Simulation summary

compound; symmetry; system; theory; result
FrCu3S2; P-3m1; -; r2SCAN; formation energy per atom -0.61 eV per atom
CaBi2Se4; R-3m; -; HSE06 + SOC; "undoped electrical conductivity over relaxation time along the a axis at 300 K 1.5e-05 ×10¹⁸ per Ω m s; undoped electrical conductivity over relaxation time along the a axis at 600 K 0.012 ×10¹⁸ per Ω m s; undoped electrical conductivity over relaxation time along the a axis at 900 K 0.14 ×10¹⁸ per Ω m s; ratio of c-axis electrical conductivity to relaxation time at 300 K without doping 4.3e-06 ×10¹⁸ per Ω m s; ratio of c-axis electrical conductivity to relaxation time at 600 K without doping 0.0026 ×10¹⁸ per Ω m s; ratio of c-axis electrical conductivity to relaxation time at 900 K without doping 0.023 ×10¹⁸ per Ω m s"
monoclinic As2Te3(100)/tetragonal Ba2CaWO6(101) heterointerface; -; -; r2SCAN+rVV10 with HSE06 band edges; "Ev(As2Te3) - Ev(Ba2CaWO6) 0.951 eV; Ec(As2Te3) - Ec(Ba2CaWO6) -2.63 eV"
BeSnAsP; Cc; mobile electrons; HSE06 + SOC; "thermoelectric power at 600 K and a carrier density of 1e+18 cm⁻³ -555 μV K⁻¹; thermoelectric power at 600 K and a carrier density of 1e+19 cm⁻³ -358 μV K⁻¹; thermoelectric power at 600 K and a carrier density of 1e+20 cm⁻³ -177 μV K⁻¹; thermoelectric power at 600 K and a carrier density of 1e+21 cm⁻³ -86 μV K⁻¹"